Simulation summary

ordered Sn0.75Ge0.25S2 [P2/m, no. 10], two-dimensional structure, 2-layer-thick film | PBE+D3(BJ) | energy of cleavage: 0.34 J/m2
SrHgF4 [I4/mcm, no. 140] | DFT-PBEsol | volume: 15.4 Å³/atom
Sb3GaSeS3Te2 [Cm, no. 8], two-dimensional structure, 1L | PET-OMat-S+D3(BJ) (machine-learned potential) | energy of cleavage: 0.38 J/m2
Ca2P2O7 [C2/m, no. 12] | DFT-HSE06 | total (electronic + ionic) dielectric constant: 7.1 [measured: Ca2P2O7 (α, P21/c): static permittivity 7.8 (ceramic, microwave frequency)]